Computed values

When SrV2(PO4)2F2 in P1 is calculated with r2SCAN+U (remark: the magnetic order is undecided), the magnetic moment is 4.00 μB/formula unit.
We ran GGA-PBEsol on tetragonal intermetallic Ti4NbCo5 in P4/mmm and found that its magnetic moment is 1.84 μB/formula unit.
We ran HSE06 on trigonal NbMoSe2Te2 in P3m1 (remark: another spin order may be lower) and found that its magnetic moment is 0.89 μB/formula unit.
We ran LDA on Hf2TiCrN4 in P2/m (remark: another spin order may be lower) and found that its magnetic moment is 0.95 μB/formula unit.
We ran GGA-PBE on CaIn5Sn2 in I4/mmm and found that its magnetic moment is 0.00 μB/formula unit.
We ran r²SCAN on Sr4Ru3O10 in Cmce (remark: the magnetic order is undecided) and found that its magnetic moment is 6.00 μB/formula unit.
When monoclinic W2Te3O15 in C2/c is calculated with r²SCAN, the magnetic moment is 0.00 μB/formula unit.
We ran GGA-PBEsol on MgCo2O3 in Immm (remark: not the ground state) and found that its magnetic moment is 5.98 μB/formula unit.
We ran r2SCAN+rVV10 on CdIn2GeN4 in Pmn21 and found that its magnetic moment is 0.00 μB/formula unit.
When cubic intermetallic V3Al in Pm-3n is calculated with HSE12s (remark: other calculations of this phase find no net moment), the magnetic moment is 2.42 μB/formula unit.
We ran r²SCAN on orthorhombic thorium cobalt carbide (Th2CoC) in Cmcm and found that its magnetic moment is 0.00 μB/formula unit.
We ran r²SCAN on trigonal rubidium rhodium fluoride (Rb2RhF6) in P-3m1 (remark: other calculations of this phase find no net moment) and found that its magnetic moment is 1.00 μB/formula unit.
When triclinic copper metavanadate in P-1 is calculated with HSE06, the magnetic moment is 1.00 μB/formula unit.
When Sc4HC2SbO in P63mc is calculated with r²SCAN (remark: the magnetic order is undecided), the magnetic moment is 0.11 μB/formula unit.
When orthorhombic scandium rhenium osmium silicide (ScRe3OsSi2) in Amm2 is calculated with GGA-PBEsol, the magnetic moment is 0.00 μB/formula unit.
When orthorhombic copper vanadium oxide (Cu2VO5) in Pnnm is calculated with HSE06 (remark: the magnetic order is undecided), the magnetic moment is 0.00 μB/formula unit.
We ran r²SCAN on tetragonal europium iridium hydride (Eu2IrH5) in I4mm and found that its magnetic moment is 14.0 μB/formula unit.
We ran r²SCAN on ζ′-Ag2Ga and found that its magnetic moment is 0.00 μB/formula unit.
When orthorhombic magnesium nickel palladium oxide (MgNiPdO4) in Imma is calculated with r2SCAN+U, the magnetic moment is 0.00 μB/formula unit.
When hexagonal PaCoGeH in P-6m2 is calculated with r²SCAN, the magnetic moment is 0.00 μB/formula unit.
When orthorhombic bismuth tungstate in Aea2 is calculated with r2SCAN+U, the magnetic moment is 0.00 μB/formula unit.
When PtTlSb in F-43m is calculated with r2SCAN+rVV10, the magnetic moment is 0.00 μB/formula unit.
We ran r2SCAN+D4 on β-gallium(III) selenide in Cc and found that its magnetic moment is 0.00 μB/formula unit.
When cubic scandium iron selenide (Sc2FeSe4) in Fd-3m is calculated with GGA-PBE (remark: another spin order may be lower), the magnetic moment is 4.00 μB/formula unit.
We ran r2SCANh on cubic zinc peroxide and found that its magnetic moment is 0.00 μB/formula unit.
We ran r²SCAN on orthorhombic intermetallic CaIrIn4 in Pmma and found that its magnetic moment is 0.00 μB/formula unit.
We ran r2SCAN+rVV10 on monoclinic cesium copper neptunium selenide (Cs2Cu2NpSe4) in C2/m and found that its magnetic moment is 0.00 μB/formula unit.
We ran GGA-PBE on Ca2FePd2Sb4 in I4/mmm and found that its magnetic moment is 0.00 μB/formula unit.
When CoBi2Se4 in R-3m is calculated with rev-vdW-DF2 (remark: another spin order may be lower), the magnetic moment is 1.00 μB/formula unit.
When tetragonal zirconium tungsten silicide (Zr2WSi2) in P4/mbm is calculated with r²SCAN, the magnetic moment is 0.00 μB/formula unit.
When orthorhombic titanium tungsten oxide (TiWO2) in Pmn2_1 is calculated with r²SCAN (remark: the magnetic order is undecided), the magnetic moment is 0.15 μB/formula unit.
We ran r²SCAN on orthorhombic Fe3As2P4 in Pnnm and found that its magnetic moment is 0.00 μB/formula unit.